Computed values

r²SCAN with HSE06 band edges gives the hydrogen interstitial (H_i) in orthorhombic dicalcium germanide a transition level above valence band (+1/-1) of 0.12 eV and a transition level below conduction band (+1/-1) of 0.62 eV.

HSE06 predicts that S on O's site in B-Nb2O5 (C2/c) (site 8f at 0.11 0.45 0.97) (remark: further charges may be stable) has a transition level above valence band (+4/0) of 2.71 eV and a transition level below conduction band (+4/0) of 1.39 eV.

HSE06 predicts that a missing selenium atom (v_Se) in monoclinic AgAs3Rb2Se6 (No. 14) (4e Wyckoff site, (x, y, z) = (0.25, 0.58, 0.96)) (remark: further charges may be stable) has a transition level above valence band (+2/0) of 0.33 eV and a transition level below conduction band (+2/0) of 1.81 eV.

r²SCAN gives Mg on Hf's site next to Mg on Hf's site in HfZrO4 (Pc) (an ordered alloy) (remark: the host may rearrange around Mg_Hf–Mg_Hf(0); the host may rearrange around Mg_Hf–Mg_Hf(-2)) a transition level above valence band (0/-2) of 0.50 eV.